Calculated properties

r2SCAN+rVV10 run on CaSrBa2Sb2O (Immm, #71) finished: theoretical spin-orbit-corrected direct band-gap energy = 0.52 eV
r²SCAN run on In3SeS3 (I-43m, #217), (211) face, In2S2-terminated, with In3SeS3 beneath finished: electron work function = 4.29 eV
r2SCAN with HSE06 band edges run on Pb on Ga2AsSb(110) (remark: this method failed a lab check: a barrier's change between two contacts on one III–V crystal; this method failed a lab check: a barrier's change between two nitrides or other such compounds on Si or Ge) finished: n-type Schottky barrier height = 0.34 eV, p-type Schottky barrier height = 0.07 eV
r2SCAN+rVV10 run on monoclinic ZrO2(110) deposited on orthorhombic BaGeO3(001) finished: separation work = 1.22 J m⁻², minimum interfacial distance = 2.19 Å, interface dipole barrier = 1.51 eV
r²SCAN run on cubic pyrochlore Re2Cd2O7 finished: bulk modulus K = 178 GPa
r2SCAN+rVV10 run on AlTa2Hf4C5 (P-3m1, #164) finished: r2SCAN+rVV10 work of adhesion Wad with Cu(111) = 3.46 J m⁻²
r2SCAN+rVV10 run on Bi3Rh (Im-3, #204) finished: negative of the ratio of the real to the imaginary part of the permittivity at 633 nm = 0.07, fraction of incident sunlight absorbed by an opaque specimen = 39 %, T_lum (film thickness 10 nm) = 15 %, average imaginary part of the interband relative permittivity (800–2500 nm) = 37
r2SCAN+U run on Ti4FeSr5O15 (C2/m, #12) finished: effective mass of electrons = 8.50 m0
r2SCAN+rVV10 run on C10H18MgN12O6 (P-1) finished: bulk modulus K = 24 GPa
r²SCAN run on Co3Fe (Pnma, #62) finished: E_f = 0.02 eV/atom
HSE run on Mn3FeO8 (P63mc) finished: theoretical E_gap = 1.62 eV
r2SCAN + SOC run on CrZrGe (Pnma, #62) finished: Zr orbital moment for magnetization along the a axis = -0.005 μ_B